First-principles data

## Na2NiCl5 (space group I4mm)
r2SCAN meta-GGA results
remark: another spin order may be lower
net moment per formula unit: 1.00 μB

## VMnNi2 (space group I4/mmm, tetragonal)
GGA-PBEsol results
remark: doubtful; other calculations of this phase find no net moment
net moment per formula unit: 1.99 μB

## L21 Ni2HfAl
vdW-DF2 results
net moment per formula unit: 0.00 μB

## Ba2Fe13O22 (space group Cmce)
r2SCAN meta-GGA results
remark: another spin order may be lower
net moment per formula unit: 62.08 μB